DFT results

Within DFT-r2SCAN, high-pressure orthorhombic FeP4 is found to have a 50 K vibrational entropy of 1.5 J/(mol K), a 100 K vibrational entropy of 12.0 J/(mol K), a 200 K vibrational entropy of 50.0 J/(mol K), a 298 K vibrational entropy of 85.5 J/(mol K), a 600 K vibrational entropy of 163.0 J/(mol K) and a 1000 K vibrational entropy of 224.0 J/(mol K).
Gd3InO6 in No. 148 was studied in DFT-r2SCAN, where its 50 K vibrational entropy equals 17 J/(mol K), its 100 K vibrational entropy equals 61 J/(mol K), its 200 K vibrational entropy equals 153 J/(mol K), its 298 K vibrational entropy equals 229 J/(mol K), its 600 K vibrational entropy equals 386 J/(mol K) and its 1000 K vibrational entropy equals 510 J/(mol K).
Na3Y3(BO3)4 in No. 186 was studied in DFT-r2SCAN, where its 50 K vibrational entropy equals 26 J/(mol K), its 100 K vibrational entropy equals 106 J/(mol K), its 200 K vibrational entropy equals 271 J/(mol K), its 298 K vibrational entropy equals 407 J/(mol K), its 600 K vibrational entropy equals 706 J/(mol K) and its 1000 K vibrational entropy equals 959 J/(mol K).
Within r2SCAN+rVV10, NH4LiPO3F in No. 14 is found to have a 50 K vibrational entropy of 11 J/(mol K), a 100 K vibrational entropy of 37 J/(mol K), a 200 K vibrational entropy of 94 J/(mol K), a 298 K vibrational entropy of 143 J/(mol K), a 600 K vibrational entropy of 260 J/(mol K) and a 1000 K vibrational entropy of 366 J/(mol K).
Within r2SCAN+rVV10, C8H4N2O2 in P21/c is found to have a 50 K vibrational entropy of 21 J/(mol K), a 100 K vibrational entropy of 53 J/(mol K), a 200 K vibrational entropy of 107 J/(mol K), a 298 K vibrational entropy of 157 J/(mol K), a 600 K vibrational entropy of 298 J/(mol K) and a 1000 K vibrational entropy of 448 J/(mol K).
MnHfSnO6 in No. 102 was studied in r2SCAN+U, where its 50 K vibrational entropy equals 8.1 J/(mol K), its 100 K vibrational entropy equals 34.2 J/(mol K), its 200 K vibrational entropy equals 97.2 J/(mol K), its 298 K vibrational entropy equals 155.7 J/(mol K), its 600 K vibrational entropy equals 288.0 J/(mol K) and its 1000 K vibrational entropy equals 396.9 J/(mol K).
PtCr2O6 in Pnnm was studied in r2SCAN+U, where its 50 K vibrational entropy equals 5.4 J/(mol K), its 100 K vibrational entropy equals 23.4 J/(mol K), its 200 K vibrational entropy equals 78.3 J/(mol K), its 298 K vibrational entropy equals 134.1 J/(mol K), its 600 K vibrational entropy equals 263.7 J/(mol K) and its 1000 K vibrational entropy equals 371.7 J/(mol K).
BaTm2O4 in No. 62 was studied in DFT-r2SCAN, where its 50 K vibrational entropy equals 14.7 J/(mol K), its 100 K vibrational entropy equals 50.4 J/(mol K), its 200 K vibrational entropy equals 119.7 J/(mol K), its 298 K vibrational entropy equals 174.3 J/(mol K), its 600 K vibrational entropy equals 285.6 J/(mol K) and its 1000 K vibrational entropy equals 372.4 J/(mol K).
Nd2AlO3N in No. 107 was studied in DFT-r2SCAN, where its 50 K vibrational entropy equals 8.4 J/(mol K), its 100 K vibrational entropy equals 33.6 J/(mol K), its 200 K vibrational entropy equals 90.3 J/(mol K), its 298 K vibrational entropy equals 139.3 J/(mol K), its 600 K vibrational entropy equals 245.0 J/(mol K) and its 1000 K vibrational entropy equals 330.4 J/(mol K).
Within DFT-r2SCAN, Mn3Co20B6 in No. 225 is found to have a 50 K vibrational entropy of 29 J/(mol K), a 100 K vibrational entropy of 154 J/(mol K), a 200 K vibrational entropy of 441 J/(mol K), a 298 K vibrational entropy of 670 J/(mol K), a 600 K vibrational entropy of 1131 J/(mol K) and a 1000 K vibrational entropy of 1491 J/(mol K).
Within DFT-r2SCAN, Sr3PtO6 in No. 148 is found to have a 50 K vibrational entropy of 20 J/(mol K), a 100 K vibrational entropy of 68 J/(mol K), a 200 K vibrational entropy of 162 J/(mol K), a 298 K vibrational entropy of 239 J/(mol K), a 600 K vibrational entropy of 396 J/(mol K) and a 1000 K vibrational entropy of 519 J/(mol K).
Within DFT-r2SCAN, Ca2BN2Cl in No. 62 is found to have a 50 K vibrational entropy of 7.2 J/(mol K), a 100 K vibrational entropy of 33.0 J/(mol K), a 200 K vibrational entropy of 86.4 J/(mol K), a 298 K vibrational entropy of 129.0 J/(mol K), a 600 K vibrational entropy of 216.6 J/(mol K) and a 1000 K vibrational entropy of 287.4 J/(mol K).
Within r2SCAN+rVV10, CrTeS in No. 156 is found to have a 50 K vibrational entropy of 12.0 J/(mol K), a 100 K vibrational entropy of 35.4 J/(mol K), a 200 K vibrational entropy of 73.5 J/(mol K), a 298 K vibrational entropy of 99.9 J/(mol K), a 600 K vibrational entropy of 150.0 J/(mol K) and a 1000 K vibrational entropy of 187.8 J/(mol K).
Within DFT-r2SCAN, Na2Si2O5 in No. 14 is found to have a 50 K vibrational entropy of 8.1 J/(mol K), a 100 K vibrational entropy of 36.0 J/(mol K), a 200 K vibrational entropy of 99.9 J/(mol K), a 298 K vibrational entropy of 154.8 J/(mol K), a 600 K vibrational entropy of 279.0 J/(mol K) and a 1000 K vibrational entropy of 384.3 J/(mol K). Experiment gives it a standard entropy of 39.21 cal/(mol K) (β, 298 K, form stable up to 951 K).
DyAgTe2 in No. 113 was studied in r2SCAN+rVV10, where its 50 K vibrational entropy equals 40.0 J/(mol K), its 100 K vibrational entropy equals 90.4 J/(mol K), its 200 K vibrational entropy equals 153.2 J/(mol K), its 298 K vibrational entropy equals 192.0 J/(mol K), its 600 K vibrational entropy equals 261.2 J/(mol K) and its 1000 K vibrational entropy equals 312.0 J/(mol K).
Within DFT-r2SCAN, YAuIn in No. 189 is found to have a 50 K vibrational entropy of 20.4 J/(mol K), a 100 K vibrational entropy of 54.9 J/(mol K), a 200 K vibrational entropy of 101.1 J/(mol K), a 298 K vibrational entropy of 129.9 J/(mol K), a 600 K vibrational entropy of 181.5 J/(mol K) and a 1000 K vibrational entropy of 219.3 J/(mol K).
SmScSi in I4/mmm was studied in DFT-r2SCAN, where its 50 K vibrational entropy equals 9.6 J/(mol K), its 100 K vibrational entropy equals 33.0 J/(mol K), its 200 K vibrational entropy equals 72.6 J/(mol K), its 298 K vibrational entropy equals 99.9 J/(mol K), its 600 K vibrational entropy equals 150.3 J/(mol K) and its 1000 K vibrational entropy equals 188.1 J/(mol K).
HoVO4 in I41/amd was studied in DFT-r2SCAN, where its 50 K vibrational entropy equals 7.8 J/(mol K), its 100 K vibrational entropy equals 30.6 J/(mol K), its 200 K vibrational entropy equals 80.4 J/(mol K), its 298 K vibrational entropy equals 120.6 J/(mol K), its 600 K vibrational entropy equals 207.6 J/(mol K) and its 1000 K vibrational entropy equals 279.6 J/(mol K).
YInSeS in P-6m2 was studied in r2SCAN+rVV10, where its 50 K vibrational entropy equals 32.0 J/(mol K), its 100 K vibrational entropy equals 72.4 J/(mol K), its 200 K vibrational entropy equals 130.0 J/(mol K), its 298 K vibrational entropy equals 167.2 J/(mol K), its 600 K vibrational entropy equals 235.6 J/(mol K) and its 1000 K vibrational entropy equals 286.0 J/(mol K).
AuGa in Pnma was studied in DFT-r2SCAN, where its 50 K vibrational entropy equals 16.8 J/(mol K), its 100 K vibrational entropy equals 39.6 J/(mol K), its 200 K vibrational entropy equals 70.0 J/(mol K), its 298 K vibrational entropy equals 89.2 J/(mol K), its 600 K vibrational entropy equals 123.4 J/(mol K) and its 1000 K vibrational entropy equals 148.8 J/(mol K).
Within r2SCAN+U, Ca2MnO4 in I41/acd is found to have a 50 K vibrational entropy of 5.6 J/(mol K), a 100 K vibrational entropy of 27.3 J/(mol K), a 200 K vibrational entropy of 83.3 J/(mol K), a 298 K vibrational entropy of 132.3 J/(mol K), a 600 K vibrational entropy of 238.0 J/(mol K) and a 1000 K vibrational entropy of 323.4 J/(mol K).
AgFe3(SO4)2(OH)6 in R-3m was studied in r2SCAN+U, where its 50 K vibrational entropy equals 42 J/(mol K), its 100 K vibrational entropy equals 120 J/(mol K), its 200 K vibrational entropy equals 278 J/(mol K), its 298 K vibrational entropy equals 413 J/(mol K), its 600 K vibrational entropy equals 736 J/(mol K) and its 1000 K vibrational entropy equals 1017 J/(mol K).
Within DFT-r2SCAN, Sr2Cu(OH)6 in No. 14 is found to have a 50 K vibrational entropy of 18 J/(mol K), a 100 K vibrational entropy of 66 J/(mol K), a 200 K vibrational entropy of 165 J/(mol K), a 298 K vibrational entropy of 246 J/(mol K), a 600 K vibrational entropy of 428 J/(mol K) and a 1000 K vibrational entropy of 582 J/(mol K).
hexagonal antiperovskite Ba3SbN was studied in r2SCAN+rVV10, where its 50 K vibrational entropy equals 47.0 J/(mol K), its 100 K vibrational entropy equals 103.5 J/(mol K), its 200 K vibrational entropy equals 176.5 J/(mol K), its 298 K vibrational entropy equals 223.0 J/(mol K), its 600 K vibrational entropy equals 308.0 J/(mol K) and its 1000 K vibrational entropy equals 371.5 J/(mol K).
NaTbS2 in No. 166 was studied in DFT-r2SCAN, where its 50 K vibrational entropy equals 12.0 J/(mol K), its 100 K vibrational entropy equals 40.8 J/(mol K), its 200 K vibrational entropy equals 92.4 J/(mol K), its 298 K vibrational entropy equals 128.4 J/(mol K), its 600 K vibrational entropy equals 195.6 J/(mol K) and its 1000 K vibrational entropy equals 246.0 J/(mol K).
Y2WO6 in No. 19 was studied in DFT-r2SCAN, where its 50 K vibrational entropy equals 11.7 J/(mol K), its 100 K vibrational entropy equals 45.0 J/(mol K), its 200 K vibrational entropy equals 116.1 J/(mol K), its 298 K vibrational entropy equals 178.2 J/(mol K), its 600 K vibrational entropy equals 312.3 J/(mol K) and its 1000 K vibrational entropy equals 421.2 J/(mol K). Measurements on Y2WO6 (P2/c) find a standard entropy of 155 J/(mol K).
Within r2SCAN+rVV10, Ca4BiNTe in No. 63 is found to have a 50 K vibrational entropy of 28.7 J/(mol K), a 100 K vibrational entropy of 85.4 J/(mol K), a 200 K vibrational entropy of 175.7 J/(mol K), a 298 K vibrational entropy of 238.0 J/(mol K), a 600 K vibrational entropy of 354.9 J/(mol K) and a 1000 K vibrational entropy of 443.1 J/(mol K).
Zn2As2O7 in C2/c was studied in DFT-r2SCAN, where its 50 K vibrational entropy equals 19 J/(mol K), its 100 K vibrational entropy equals 64 J/(mol K), its 200 K vibrational entropy equals 154 J/(mol K), its 298 K vibrational entropy equals 228 J/(mol K), its 600 K vibrational entropy equals 387 J/(mol K) and its 1000 K vibrational entropy equals 518 J/(mol K).
In8As7P in F-43m was studied in r2SCAN+rVV10, where its 50 K vibrational entropy equals 96 J/(mol K), its 100 K vibrational entropy equals 237 J/(mol K), its 200 K vibrational entropy equals 454 J/(mol K), its 298 K vibrational entropy equals 602 J/(mol K), its 600 K vibrational entropy equals 872 J/(mol K) and its 1000 K vibrational entropy equals 1074 J/(mol K).
PbSb2Te4 in No. 166 was studied in r2SCAN+rVV10, where its 50 K vibrational entropy equals 72.8 J/(mol K), its 100 K vibrational entropy equals 166.6 J/(mol K), its 200 K vibrational entropy equals 279.3 J/(mol K), its 298 K vibrational entropy equals 347.2 J/(mol K), its 600 K vibrational entropy equals 468.3 J/(mol K) and its 1000 K vibrational entropy equals 557.2 J/(mol K).
Within DFT-r2SCAN, Cs2HfGe3O9 in P63/m is found to have a 50 K vibrational entropy of 50 J/(mol K), a 100 K vibrational entropy of 130 J/(mol K), a 200 K vibrational entropy of 268 J/(mol K), a 298 K vibrational entropy of 374 J/(mol K), a 600 K vibrational entropy of 597 J/(mol K) and a 1000 K vibrational entropy of 777 J/(mol K).
Within DFT-r2SCAN, Ba4Ir3O10 in No. 64 is found to have a 50 K vibrational entropy of 48 J/(mol K), a 100 K vibrational entropy of 146 J/(mol K), a 200 K vibrational entropy of 313 J/(mol K), a 298 K vibrational entropy of 444 J/(mol K), a 600 K vibrational entropy of 709 J/(mol K) and a 1000 K vibrational entropy of 918 J/(mol K).